DFT results

When K3O4F [I4/mmm] is calculated with HSEsol, the cell volume V is 266.3 Å³ and the number of formula units Z is 2.
We ran MACE-MPA-0 (machine-learned potential) on AgCu5 [Pmmm] and found that its cell volume (6 atoms) is 78.51 Å³.
When HfZr4 [Immm] is calculated with TM, the unit cell volume is 225.7 Å³ and the number of formula units Z is 2.
When BeGeAs2 [I-42d] is calculated with PET-OMAD-S (machine-learned potential), the unit cell volume (Z = 4) is 313.7 Å³.
When C18H20MnN4O6S2 [P-1] is calculated with r2SCAN+rVV10, the conventional cell volume (Z = 1) is 505.4 Å³.
When ZrTaTe4 [P-3m1] is calculated with r2SCAN+rVV10, the cell volume is 173.1 Å³ and the number of formula units Z is 1.
When NbIn31P32 [P-43m] is calculated with r2SCAN meta-GGA, the unit cell volume (Z = 1) is 1645 Å³.
We ran DFT (PBEsol) on LiZn2Mn3O8 [R3m] and found that its cell volume (hexagonal axes, Z = 3) is 415.2 Å³ and its volume per atom is 9.885 Å³.
When BaAuZn2 [R-3m] is calculated with DFT-LDA, the cell volume (hexagonal axes) is 280.2 Å³ and the number of atoms in the cell is 12.
When SmIrSe3 [Pnma] is calculated with r2SCAN meta-GGA, the cell volume (20 atoms) is 430.2 Å³.
We ran EAM (force field) on Ti2W3 [R-3m] and found that its volume of the unit cell (hexagonal axes) is 251.2 Å³, its number of formula units Z is 3 and its volume per atom is 16.74 Å³.
We ran DFT (PBEsol) on Ga3InN2As2 [Pm] and found that its volume of the unit cell (8 atoms) is 136.0 Å³.